{"formula": "monoclinic IrInO4", "sg": "P2/c", "case": "calculated at 300 K", "xc": "r2SCAN", "lattice thermal conductivity κL in the a direction [W/(m K)]": 11, "lattice thermal conductivity along the b axis [W/(m K)]": 11, "κ_lat (c axis) [W/(m K)]": 18}
{"formula": "triclinic PtC8H12S4", "sg": "P-1", "xc": "r²SCAN+rVV10", "modulus of elasticity in shear [GPa]": 5.3, "Young's modulus E [GPa]": 13.9, "Poisson ratio": 0.31, "theoretical density [g/cc]": 2.57, "K [GPa]": 11.5, "AU": 7.0}
{"formula": "orthorhombic Rh4RuV3", "sg": "Amm2", "xc": "r2SCAN", "d ln M/d ln V": 3.61, "K [GPa]": 256}
{"formula": "orthorhombic Al4Zn2La", "sg": "Cmmm", "xc": "r2SCAN", "Al 3p orbital occupancy per atom": 2.3, "DOS-weighted average of E − EF over occupied Al 3p states [eV]": -3.93}
{"formula": "orthorhombic Tl2Cd2S3O12", "xc": "r²SCAN + spin-orbit coupling", "VB spin splitting [meV]": 2, "conduction-band spin splitting Δc [meV]": 9}
{"formula": "tetragonal Rh5NiCe2B2", "sg": "I4/mmm", "xc": "MACE-MPA-0 (machine-learned potential)", "remark": "without LO-TO splitting", "highest-frequency Γ mode without LO–TO splitting [cm-1]": 552}
{"formula": "cubic Ta3TiC4", "sg": "Pm-3m", "xc": "r2SCAN", "square root of the per-axis mean-square displacement (MSD) of Ti at 0 K [Å]": 0.038, "square root of the per-axis mean-square displacement (MSD) of Ta at 0 K [Å]": 0.026, "square root of the per-axis mean-square displacement (MSD) of C at 0 K [Å]": 0.049}
{"formula": "trigonal Bi2AcLi2Na", "sg": "P-3m1", "case": "constrained to the NaLi2AcSb2 lattice", "xc": "PBEsol", "K0 [GPa]": 45}
{"formula": "Ba2VO2F5", "sg": "P-1", "xc": "r2SCAN", "ΔEf [eV/atom]": -3.60}
{"formula": "monoclinic PuInBr4", "sg": "C2/c", "xc": "r²SCAN+rVV10", "magnetic polarization J [T]": 0.27}
{"formula": "orthorhombic Ta2BiAg3Cs6Te12", "sg": "Fddd", "xc": "r²SCAN+rVV10", "computed band gap Eg [eV]": 0.00}
{"formula": "K3SbSe4", "sg": "R3c", "xc": "r²SCAN and r²SCAN+rVV10", "clamped-ion dielectric permittivity ε(∞)": 4.41, "lattice contribution to the permittivity ε_latt": 2.96, "refractive index": 2.10, "birefringence δ": 0.020, "sub-bandgap reflectance": 0.126, "electronic part of the polarisability (αel) [Å³ per formula unit]": 31.9}
{"formula": "tetragonal Zn3CuNi12", "sg": "P4/mmm", "xc": "r2SCAN", "density of states at the Fermi level [per eV per atom]": 0.71}
{"formula": "rhombohedral Cu8Mg3Li", "sg": "R3m", "xc": "r2SCAN", "modulus of elasticity in shear [GPa]": 45, "Young's modulus E [GPa]": 117}
{"formula": "monoclinic NiAgF5", "sg": "C2/c", "xc": "r²SCAN+U and HSE06", "highest infrared-active longitudinal optical mode frequency [cm-1]": 619}
{"formula": "orthorhombic SnZnAuZr", "sg": "Pmmm", "xc": "r2SCAN", "Zr-4d N(EF) per eV per Zr atom": 0.85, "Au-5d N(EF) per eV per Au atom": 0.084, "Zn-3d N(EF) per eV per Zn atom": 0.008, "Sn-5s N(EF) per eV per Sn atom": 0.006, "Sn-5p N(EF) per eV per Sn atom": 0.12}
{"formula": "orthorhombic Ga2NiCa3", "sg": "Pnma", "xc": "r2SCAN", "principal component of the electric field gradient at the nickel site [×10²¹ V/m²]": 2.01, "quadrupole asymmetry parameter for nickel": 0.02, "size of the Ni NMR quadrupolar coupling CQ [MHz]": 7.86, "max. NQR freq. (Ni) [MHz]": 3.93}
{"formula": "tetragonal AlMn3Ta2", "sg": "P4/mmm", "xc": "LDA (VWN)", "electronic density of states near the Fermi level (within about 0.2 eV) [states/eV per atom]": 1.034, "spin polarisation in the vicinity of the Fermi level [%]": -68.30, "largest atomic spin magnetic moment [μB]": 0.759}
{"formula": "monoclinic AlZn2Au8", "sg": "C2/m", "xc": "r2SCAN", "real relative permittivity (n² − k²) at 633 nm": -15, "ε″(633 nm)": 13}
{"formula": "tetragonal Ni2Sc5Sb", "sg": "I4/mcm", "xc": "r2SCAN", "remark": "the magnetic order is undecided", "magnetic moment [Bohr magnetons per atom]": 0.05}
{"formula": "Pr4CuBr5", "sg": "C2/m", "xc": "HSE06", "remark": "4f levels left out", "computed band gap Eg [eV]": 0.00}
{"formula": "P42/mnm Ti2N(110) on P21/c La2SiO5(010), fit 2", "xc": "r²SCAN+rVV10", "minimum atom–atom distance between film and substrate [Å]": 1.94, "interface dipole potential [eV]": 1.43}
{"formula": "triclinic YPSe4", "sg": "P-1", "xc": "r²SCAN+rVV10 shifted to the HSE06 gap", "principal refractive index at 589 nm (axis inclined 16° to c)": 2.63, "index of refraction at 13° to the b-axis for a wavelength of 589 nm": 2.76, "n (λ = 589 nm, E nearly ⊥ bc)": 2.88}
{"formula": "trigonal In3AgY2", "sg": "P3m1", "xc": "r2SCAN", "imaginary dielectric function ε2 (interband only) at 0.5 eV": 7.1, "imaginary dielectric function ε2 (interband only) at 0.75 eV": 13, "imaginary dielectric function ε2 (interband only) at 1 eV": 25, "imaginary dielectric function ε2 (interband only) at 1.25 eV": 32, "imaginary dielectric function ε2 (interband only) at 1.5 eV": 27, "imaginary dielectric function ε2 (interband only) at 2 eV": 26}